{"compound": "ZnS (zinc sulfide)", "space_group": "R3m", "system": "cell parameters taken from ZnSe", "method": "r2SCAN+D3(BJ)-ATM", "average electronic part of the relative permittivity": 5.473, "n_avg (long-wavelength limit, mean over directions)": 2.339, "birefringence Δn (ne − no)": 0.013, "measured": "unstrained ZnS (phase not stated): refractive index = 2.35 (nominal, over 0.4-20 um); unstrained ZnS (wurtzite, P63mc): size of the birefringence = 0.004 (single crystal, at 1400 nm); unstrained ZnS (zincblende, F-43m): electronic permittivity = 5"}
{"compound": "MgCuAgHfTe4", "space_group": "I-4", "method": "r2SCAN+D3(BJ)", "average electronic part of the relative permittivity": 8.020, "n_avg (long-wavelength limit, mean over directions)": 2.832}
{"compound": "AlGa2In2N5", "space_group": "C2", "method": "PBEsol", "remark": "doubtful", "average electronic part of the relative permittivity": 6.771, "n_avg (long-wavelength limit, mean over directions)": 2.602}
{"compound": "AlSiAs", "space_group": "Cm", "method": "SOGGA", "remark": "doubtful", "average electronic part of the relative permittivity": 11.39, "n_avg (long-wavelength limit, mean over directions)": 3.376}